{"compound": "SrKSb", "space_group": "Pnma", "method": "r2SCAN", "conventional cell volume (Z = 4) [Å³]": 481.2}
{"compound": "Ba3Pd2", "space_group": "R-3c", "method": "r2SCAN", "conventional cell volume (hexagonal axes, 30 atoms) [Å³]": 1202}
{"compound": "RuMo4Ni", "space_group": "P3m1", "method": "SevenNet-0 (machine-learned potential)", "conventional cell volume (6 atoms) [Å³]": 89.30}
{"compound": "Au₅PtRhFe", "space_group": "Pmm2", "method": "r2SCAN", "conventional cell volume (Z = 1) [Å³]": 129.9, "volume per atom [Å³]": 16.23}
{"compound": "CrPbS2", "space_group": "R-3m", "method": "HSE06", "conventional cell volume (hexagonal axes) [Å³]": 263.8, "number of formula units Z": 3}
{"compound": "Bi₄KCs", "space_group": "P6̄m2", "method": "r2SCAN", "conventional cell volume [Å³]": 452.9, "number of formula units Z": 2, "volume per atom [Å³]": 37.74}
{"compound": "MgCaSe₂", "space_group": "C2/m", "method": "PBEsol", "conventional cell volume [Å³]": 439.7, "number of atoms in the cell": 16}
{"compound": "GaHg₂AgSe₄", "space_group": "I4̄2m", "method": "r2SCAN", "conventional cell volume (Z = 2) [Å³]": 434.7}
{"compound": "ZnPt₃Sr₃", "space_group": "Cmcm", "method": "r²SCAN+rVV10", "conventional cell volume [Å³]": 675.1, "number of formula units Z": 4}
{"compound": "InSr₂N", "space_group": "Cmcm", "method": "r²SCAN+rVV10", "conventional cell volume (Z = 4) [Å³]": 410.2}
{"compound": "Ac2La4O8IBr", "space_group": "I4/mmm", "method": "PBEsol", "conventional cell volume [Å³]": 657.3, "number of atoms in the cell": 32}
{"compound": "Ta3C", "space_group": "R-3m", "method": "r2SCAN", "conventional cell volume (hexagonal axes, 12 atoms) [Å³]": 180.7}
{"compound": "ordered Zr₀.₅Ti₀.₅C", "space_group": "P3̄m1", "method": "r2SCAN", "conventional cell volume [Å³]": 92.26, "number of atoms in the cell": 8}
{"compound": "chalcopyrite CdGeAs2", "space_group": "I-42d", "method": "PET-OMat-S (machine-learned potential)", "conventional cell volume (16 atoms) [Å³]": 422.5}
{"compound": "B₄PAsSb₂", "space_group": "Pmm2", "method": "SevenNet-l3i5 (machine-learned potential)", "conventional cell volume [Å³]": 122.0, "number of atoms in the cell": 8}
{"compound": "AlCuAg₂", "space_group": "P3m1", "method": "PET-OMat-S (machine-learned potential)", "conventional cell volume [Å³]": 63.24, "number of atoms in the cell": 4}